Calculated properties

h-BN in P63/mmc by the RPA on parting layers (on PBEsol's orbitals, with r²SCAN+D4's spacing and relaxation) → RPA exfoliation energy 15.7 meV Å⁻²